{"formula": "K4IF3", "sg": "Pm-3m", "xc": "DFT-PBE", "relative permittivity εr (electronic contribution, averaged over directions)": 2.127, "directionally averaged long-wavelength refractive index": 1.458, "ne − no": 0.000}
{"formula": "NiRhAl2 intermetallic", "sg": "P4/mmm", "xc": "PET-OMat-S (machine-learned potential)", "average volume per atom [A^3/atom]": 12.8}
{"formula": "rhenium manganese boride (ReMnB)", "sg": "Fmmm", "case": "transition: Néel", "xc": "PBE linear response, mean field", "molecular-field Néel point from a linear-response calculation [K]": 847}
{"formula": "WNiB2", "sg": "Pmma", "case": "(111) surface, no spin", "xc": "DFT-r2SCAN", "work function φ [eV]": 4.97}
{"formula": "strontium magnesium antimonide (SrMg2Sb2)", "sg": "P-3m1", "case": "biaxially strained by +1% in the (0001) plane", "xc": "DFT-PBEsol", "softest optical mode frequency at q = 0 (negative if unstable) [cm⁻¹]": 73.33, "average κL at 300 K [W/m-K]": 6.040, "lattice thermal conductivity κ⊥ (normal to c) at 300 K [W/m-K]": 6.182, "c-axis phonon thermal conductivity κph at T = 300 K [W/m-K]": 5.756, "lattice thermal conductivity (κxx + κyy + κzz)/3 at 300 K with one isotope per element [W/m-K]": 6.130}
{"formula": "rubidium titanium fluoride (Rb2TiF6)", "sg": "P-3m1", "xc": "DFT-HSE06", "theoretical energy band gap [eV]": 7.21}
{"formula": "potassium lithium beryllium fluoride (KLiBeF4)", "sg": "P6_3", "xc": "DFT-HSE06", "theoretical energy band gap [eV]": 9.29}
{"formula": "La2O2Se", "sg": "Pnma", "xc": "DFT-PBE", "magnetic moment [μB/atom]": 0.00}
{"formula": "potassium mercury chloride (K3HgCl3)", "sg": "Pm-3m", "xc": "r²SCAN+rVV10", "theoretical density [g/cc]": 2.85, "energy above the lowest-energy combination of other phases [meV per atom]": 459, "cohesive energy (E_coh) [eV/atom]": 2.57}
{"formula": "NiCu3 intermetallic", "sg": "P4/mmm", "xc": "DFT-PBEsol", "basal-plane ρe-ph at 300 K [μΩ-cm]": 3.071, "ρc (phonon-limited, 300 K) [μΩ-cm]": 2.954, "dimensionless electron–phonon coupling λel-ph": 0.137, "electronic MFP λe (T = 300 K) [nm]": 26.16, "measured": "Cu0.75Ni0.25 (alloy, Fm-3m): resistivity = 30.6 μΩ cm (polycrystal, 293 K, annealed, nominal composition)"}
{"formula": "Li2ZnSiO4", "sg": "Pmn21", "xc": "DFT-r2SCAN", "theoretical energy band gap [eV]": 4.63}
{"formula": "lanthanum yttrium nitride (La3YN)", "sg": "Pm-3m", "xc": "DFT-PBEsol", "ħω_p (directional average) [eV]": 4.261, "orientation-averaged ρλ product [10⁻¹⁶ Ω m²]": 11.87, "Hill-averaged Poisson ratio": 0.263, "polycrystalline longitudinal elastic wave velocity vl [km s⁻¹]": 3.943, "isotropic aggregate VS [km s⁻¹]": 2.236, "Debye temperature ΘD from the average sound velocity [K]": 246.3}